First-principles data

With r2SCAN, we obtain for orthorhombic Sr$_2$AlSi$_3$ (Imm2) a SC gap of 0.20 meV, a relative spread of the superconducting gap of 47 %, a λ$_L$ of 62 nm, a ξ of 430 nm, an electronic specific heat coefficient γ including electron-phonon enhancement of 7.5 mJ/(K² mol of formula units) and a Fermi-level density of states g(E$_F$) summed over spin of 0.35 per eV per atom.
Calculations on tetragonal LaAu$_3$In$_4$ (P4/mmm) with PBEsol with spin–orbit coupling yield a SC gap of 0.071 meV, a λ$_L$ of 48 nm, a ξ of 1400 nm, an electronic specific heat coefficient γ including electron-phonon enhancement of 12 mJ/(K² mol of formula units), a Fermi-level density of states g(E$_F$) summed over spin of 0.43 per eV per atom and an unscreened plasma energy ħω_pl of 5.0 eV.
With r2SCAN, we obtain for tetragonal ScNi$_2$Si$_2$ (I4/mmm) a SC gap of 0.020 meV, a λ$_L$ of 45 nm, a ξ of 3500 nm, an electronic specific heat coefficient γ including electron-phonon enhancement of 11 mJ/(K² mol of formula units), a Fermi-level density of states g(E$_F$) summed over spin of 0.67 per eV per atom and an unscreened plasma energy ħω_pl of 5.1 eV.
Calculations on hexagonal SrYPt$_2$As$_2$ (P6$_3$/mmc) with r2SCAN yield a SC gap of 0.047 meV, a λ$_L$ of 60 nm, a ξ of 2000 nm, an electronic specific heat coefficient γ including electron-phonon enhancement of 6.1 mJ/(K² mol of formula units), a Fermi-level density of states g(E$_F$) summed over spin of 0.30 per eV per atom and an unscreened plasma energy ħω_pl of 3.9 eV.
Calculations on tetragonal Ta$_4$WMo (P4/mmm) with r2SCAN yield a SC gap of 0.51 meV, a relative spread of the superconducting gap of 78 %, a λ$_L$ of 38 nm, a ξ of 140 nm, an electronic specific heat coefficient γ including electron-phonon enhancement of 22 mJ/(K² mol of formula units) and a Fermi-level density of states g(E$_F$) summed over spin of 0.93 per eV per atom.
Calculations on cubic Pt$_6$CuGa (Fm$\bar{3}$m) with PBEsol with spin–orbit coupling yield a SC gap of 0.31 meV, a relative spread of the superconducting gap of 39 %, a λ$_L$ of 61 nm, a ξ of 120 nm, an electronic specific heat coefficient γ including electron-phonon enhancement of 35 mJ/(K² mol of formula units) and a Fermi-level density of states g(E$_F$) summed over spin of 1.14 per eV per atom.